Simulation summary

Compound; Space group; System; Functional; Result; measured
dolomite-type SrSn(BO3)2; R-3; -; r2SCAN meta-GGA; "ρ_calc 4.51 g cm⁻³; formation energy with respect to competing phases -22 meV per atom; cohesive energy 6.07 eV atom⁻¹"; -
Na2S3Sn; #36; -; r²SCAN+rVV10; "ρ_calc 2.72 g cm⁻³; cohesive energy 3.47 eV atom⁻¹"; Na2S3Sn (α (low-temperature), monoclinic, C2/c): density 3.39 g/cm³ (experimental density)
CsGaSeBr2; P-1; -; r2SCAN meta-GGA; "ρ_calc 3.86 g cm⁻³; formation energy with respect to competing phases 6 meV per atom; cohesive energy 3.08 eV atom⁻¹"; -
Ce3Cu3Ge2Si; #189; -; r2SCAN meta-GGA; "ρ_calc 6.95 g cm⁻³; formation energy with respect to competing phases 22 meV per atom; cohesive energy 4.66 eV atom⁻¹; N(E_F) 0.64 per eV per atom"; -
CaPt4Si4; #87; -; DFT (PBE); "ρ_calc 8.49 g cm⁻³; formation energy with respect to competing phases 165 meV per atom; cohesive energy 5.35 eV atom⁻¹; N(E_F) 0.47 per eV per atom"; -
C3I9Y8; #12; -; r²SCAN+rVV10; "ρ_calc 5.46 g cm⁻³; formation energy with respect to competing phases 1 meV per atom; cohesive energy 4.83 eV atom⁻¹; N(E_F) 0.27 per eV per atom"; -
As2Si; #147; -; r²SCAN+rVV10; "ρ_calc 4.44 g cm⁻³; cohesive energy 3.64 eV atom⁻¹; N(E_F) 0.145 per eV per atom"; As2Si (Pbam): density 4.3 g/cm³
ordered Mg0.25Zn0.75F2; #71; -; DFT (PBEsol); "ρ_calc 4.492 g cm⁻³; average nearest-neighbour interatomic distance 2.007 angstrom; unit-cell edge length a 6.238 angstrom; lattice parameter b 6.637 angstrom; cell parameter along the c axis 6.650 angstrom; Mg–neighbour distance averaged over the 6 closest atoms 1.999 angstrom"; -
CrH3Ti; #129; -; r2SCAN meta-GGA; "ρ_calc 4.45 g cm⁻³; formation energy with respect to competing phases 39 meV per atom; cohesive energy 3.33 eV atom⁻¹; N(E_F) 0.24 per eV per atom"; -
Pd2SbSn3; #115; -; r2SCAN meta-GGA; "ρ_calc 8.27 g cm⁻³; cohesive energy 3.72 eV atom⁻¹; N(E_F) 0.396 per eV per atom"; -
AlMnO6Sb2; #2; -; r²SCAN+rVV10; "ρ_calc 4.91 g cm⁻³; cohesive energy 5.06 eV atom⁻¹"; -
BLiO4Zn2; #121; -; r2SCAN meta-GGA; "ρ_calc 4.64 g cm⁻³; formation energy with respect to competing phases 32 meV per atom; cohesive energy 4.83 eV atom⁻¹"; -
vacancy-ordered layered perovskite Bi2Br9Cs3; -; -; r2SCAN meta-GGA; "ρ_calc 4.58 g cm⁻³; cohesive energy 2.76 eV atom⁻¹"; density 4.65 g/cm³
LaB3C3; Pm-3n; -; r2SCAN meta-GGA; "ρ_calc 5.81 g cm⁻³; formation energy with respect to competing phases 306 meV per atom; cohesive energy 6.61 eV atom⁻¹"; -
B2NaO6P; #4; -; r2SCAN meta-GGA; "ρ_calc 2.93 g cm⁻³; cohesive energy 5.81 eV atom⁻¹"; -
LiAcPo2; R-3m; -; r²SCAN+rVV10; "ρ_calc 7.57 g cm⁻³; formation energy with respect to competing phases 38 meV per atom; cohesive energy 3.91 eV atom⁻¹"; -
Mn3O4; R-3m; -; r²SCAN+U; "ρ_calc 4.72 g cm⁻³; formation energy with respect to competing phases 104 meV per atom"; Mn3O4 (hausmannite, I41/amd): density 4.856 g/cm³ (natural mineral, specific gravity)
INZr; #166; -; r²SCAN+rVV10; "ρ_calc 6.07 g cm⁻³; formation energy with respect to competing phases 16 meV per atom; cohesive energy 5.70 eV atom⁻¹"; INZr (FeOCl type, Pmmn): density 5.31 g/cm³ (X-ray density, X-ray powder diffraction)
CeCuSi; P63/mmc; -; DFT (PBE); "ρ_calc 6.43 g cm⁻³; formation energy with respect to competing phases -58 meV per atom; cohesive energy 4.72 eV atom⁻¹; N(E_F) 1.26 per eV per atom"; -
Ba2BiO4; C2/m; no spin; r2SCAN meta-GGA; "ρ_calc 7.05 g cm⁻³; cohesive energy 4.77 eV atom⁻¹"; -
Bi2Li2Th; #164; -; r²SCAN+rVV10; "ρ_calc 7.82 g cm⁻³; formation energy with respect to competing phases 6 meV per atom; cohesive energy 3.66 eV atom⁻¹"; -
Ag; Fm-3m; -; DFT (PBE); "ρ_calc 10.03 g cm⁻³; formation energy with respect to competing phases 2 meV per atom; cohesive energy 2.52 eV atom⁻¹; N(E_F) 0.275 per eV per atom"; density 10.5 g/cm³ (cubic close-packed), cohesive energy 284 kJ/mol (0 K)
O5Pb2W; #12; -; r2SCAN meta-GGA; "ρ_calc 7.98 g cm⁻³; formation energy with respect to competing phases 4 meV per atom; cohesive energy 5.35 eV atom⁻¹"; -
B4Ir4K; #86; -; DFT (PBE); "ρ_calc 11.99 g cm⁻³; formation energy with respect to competing phases -44 meV per atom; cohesive energy 6.37 eV atom⁻¹; N(E_F) 0.36 per eV per atom"; -
Ca2Ge3Pt; #191; -; r2SCAN meta-GGA; "ρ_calc 6.25 g cm⁻³; formation energy with respect to competing phases -36 meV per atom; cohesive energy 4.40 eV atom⁻¹; N(E_F) 0.23 per eV per atom"; -
Cu2GeSe4Sr; #40; -; r²SCAN+rVV10; "ρ_calc 5.34 g cm⁻³; formation energy with respect to competing phases 13 meV per atom; cohesive energy 3.94 eV atom⁻¹"; density 5.279 g/cm³ (orthorhombic, single crystal, from X-ray cell)
CdPb4Te5; #166; -; r²SCAN+rVV10; "ρ_calc 8.00 g cm⁻³; cohesive energy 3.09 eV atom⁻¹"; -
AuF6Li; #148; -; r2SCAN meta-GGA; "ρ_calc 5.43 g cm⁻³; formation energy with respect to competing phases -121 meV per atom; cohesive energy 2.92 eV atom⁻¹"; -
LiRhSi2O6; C2/c; -; r2SCAN meta-GGA; "ρ_calc 4.17 g cm⁻³; cohesive energy 5.71 eV atom⁻¹"; -
Li4PtN2; Immm; -; r2SCAN meta-GGA; "ρ_calc 4.57 g cm⁻³; cohesive energy 3.48 eV atom⁻¹"; -
Ca4Al4Si4H3; P3m1; -; r2SCAN meta-GGA; "ρ_calc 2.30 g cm⁻³; formation energy with respect to competing phases 22 meV per atom; cohesive energy 3.67 eV atom⁻¹; N(E_F) 0.05 per eV per atom"; -
Au2Th; #191; -; r2SCAN meta-GGA; "ρ_calc 15.23 g cm⁻³; formation energy with respect to competing phases -62 meV per atom; cohesive energy 5.04 eV atom⁻¹; N(E_F) 0.53 per eV per atom"; -